Calculated properties

At the r2SCAN and r2SCAN+rVV10 level, orthorhombic PtOF₂ (Pca2₁) shows a highest polar longitudinal optical phonon frequency of 717 cm-1.
According to DFT-r2SCAN, tetragonal PrCr₂Si₂C (P4/mmm) has a u_rms of Pr along c at 298 K of 0.063 Å, a Pr RMS displacement ⊥ c at 298 K of 0.063 Å, a u_rms of Cr along c at 298 K of 0.064 Å, a Cr RMS displacement ⊥ c at 298 K of 0.060 Å, a u_rms of Si along c at 298 K of 0.069 Å and a Si RMS displacement ⊥ c at 298 K of 0.067 Å.
According to DFT-r2SCAN, CuAu6In2 (P42/mnm) has a formation enthalpy of -0.12 eV per atom.
According to BEEF-vdW, a copper-on-magnesium substitution (Cu(Mg)) in monoclinic MgAuAg₃ (C2/c) (on 1 of 6 sublattice sites) (remark: doubtful: it includes the strain energy of another functional's geometry) has a substitutional energy of 1.14 eV.
According to DFT-r2SCAN, orthorhombic RbBeF₃ (P2₁2₁2₁) has a heat capacity per unit mass at constant volume and 298 K of 0.638 kJ/(kg K).
At the r2SCAN+rVV10 level, rhombohedral Ba₄NpSe₆ (R3̄c) shows a volume of 32.9 A^3/atom.
At the DFT-r2SCAN level, tetragonal Ta₄Ni₄Ir₅ (I4/m) shows a net magnetic moment μ of 0.11 μB/atom.
According to r2SCAN+rVV10, the (0 1 3) surface of triclinic CdGa₃SnP₅ (P1) has a surface energy of 0.95 J/m².
According to DFT-r2SCAN, Ca2Au3In4Si2 (Cmmm) has a spectral reflectance R(λ) at 450 nm of 58 %, a spectral reflectance R(λ) at 550 nm of 54 %, a spectral reflectance R(λ) at 633 nm of 56 % and a spectral reflectance R(λ) at 650 nm of 57 %.
At the PBE0 level, the chlorine-germanium pair (Cl(O)–Ge(Al)) in α-alumina (R3̄c) (remark: the host may rearrange around Cl_O(-1)) shows a pairing energy (energy released on pairing) for Cl(O)⁻¹ + Ge(Al)⁻¹ -> (Cl(O)–Ge(Al))⁻² of 2.21 eV.
According to DFT-r2SCAN, Sr2Cu3AlGe4 (P-4m2) has a D(E_F) of 0.30 per eV per atom.
According to r2SCAN+U, monoclinic TiV₃O₉ (C2/m) (remark: the magnetic order is undecided) has a maximum local moment m_max of 0.70 μB, a μ_0M of 0.08 T and an energy of the lowest non-ferromagnetic order relative to the ferromagnetic state of 0.0 meV per magnetic atom.
At the r2SCAN+rVV10 level, monoclinic CaYAgSe₃ (P2₁/m) shows a vibrational Helmholtz energy A_vib at 50 K of 24 meV per atom, a vibrational Helmholtz energy A_vib at 100 K of 18 meV per atom, a vibrational Helmholtz energy A_vib at 200 K of -6 meV per atom, a vibrational Helmholtz energy A_vib at 298 K of -41 meV per atom, a vibrational Helmholtz energy A_vib at 600 K of -193 meV per atom and a vibrational Helmholtz energy A_vib at 1000 K of -454 meV per atom.
According to DFT-r2SCAN, orthorhombic Sr₃Pd₄In₄ (Immm) has an avg. Bader vol. (Sr) of 19.3 Å^3, an avg. Bader vol. (Pd) of 27.3 Å^3 and an avg. Bader vol. (In) of 24.0 Å^3.
According to r2SCAN with HSE06's shift, a-Si₅₆H₄₄ (1.927 g/cc) (remark: a learned potential made the glass; this method failed a lab check: refractive index) has an index of refraction at 633 nm of 3.020.
According to DFT-r2SCAN, the (0001) surface of rhombohedral octalithium plumbate (R3̄) (3 Li termination above 3 O, from the bulk band edges) has a surface electron affinity of 1.23 eV.
According to DFT-HSE06, RbOsIrP2 (I-4m2) has a bandgap calculated with spin–orbit coupling (SOC) of 0.00 eV.
At the PET-OMAD-S (machine-learned potential) level, hexagonal MgPdGa (P6̄2m) shows a volume of 16.0 A^3/atom.
According to DFT-HSE06, orthorhombic calcium metavanadate (Cmce) has a calculated min. direct gap of 4.49 eV.
At the r2SCAN + spin-orbit coupling level, monoclinic AuInS (P2₁/c) (remark: The undoped crystal's own electrons and holes change the coefficient by 10 μV/K or more up to 10¹⁸ per cm³ at 900 K, and the second set's often at heavier doping and lower temperature too. Those values hang on the gap, and on giving electrons and holes the same relaxation time. r2SCAN usually makes a gap too narrow. HSE06 gives these bands a gap of 1.37 eV) shows a 600 K conductivity-to-relaxation-time ratio (undoped) of 0.00021 ×10¹⁸ per Ω m s and a 900 K conductivity-to-relaxation-time ratio (undoped) of 0.016 ×10¹⁸ per Ω m s.
At the DFT-r2SCAN level, cubic La₄PtGa₁₂ (Im3̄m) shows a formation enthalpy of -0.66 eV per atom.
According to BEEF-vdW, trigonal Ru₂PtCu₄Al₃ (P3m1) has a volume of 15.4 A^3/atom.
At the DFT-r2SCAN level, CsRb3K2As2 (P3m1) (-2% uniaxial strain along [0001]) shows a lowest zone-centre optic mode frequency (negative when imaginary) of 37.13 cm-1.
At the r2SCAN+rVV10 level, cubic Hg₃Te₂Br₂ (I2₁3) shows an average on-site force constant of Hg of 82 N/m, an average on-site force constant of Te of 119 N/m and an average on-site force constant of Br of 29 N/m.
At the SevenNet-0 (machine-learned potential) level, monoclinic Rb₂AuCuSe₂ (C2/m) shows a formation enthalpy of -0.75 eV per atom.
According to DD-r2SCANH, orthorhombic Be₂BO₂(BO₃) (Ima2) has a DD-r²SCANH E_g(min. direct) − E_g(fundamental) of 0.30 eV.
At the r2SCAN+rVV10 level, SiGe(110) on CuGaS₂(101) shows a W_sep of 1.27 J/m², a shortest interatomic distance across the interface of 2.24 Å and an interface dipole potential step ΔV of 0.147 eV.
At the r2SCAN+rVV10 level, amorphous As25Se60Te15 (remark: a learned potential made the glass) shows a dens. of 4.67 g cm⁻³.
According to r2SCAN+rVV10, orthorhombic Cu₃TaTe₂Se₂ (Cmm2) (temp. 300 K) has a frequency at 50% cumulative lattice thermal conductivity of 33 cm-1 and a frequency at 90% cumulative lattice thermal conductivity of 58 cm-1.
According to WC, tetragonal ditungsten boride (I4/mcm) has an average DOS within approximately ±0.2 eV of the Fermi level of 0.579 states/eV per atom.
At the r2SCAN+rVV10 level, the 121Sb Mössbauer spectrum of In2SbAs (I-42d) shows a δ(Sb) relative to InSb of 0.51 mm/s, a Sb quadrupole interaction eQV_zz of 0.58 mm/s, a Sb-site V_zz of -1.33 ×10²¹ V/m² and an asymmetry parameter of the electric field gradient at Sb of 0.00.
According to DFT-HSE06, tetragonal Sr₂NiO₃F (I4mm) has a calculated E_g of 0.00 eV.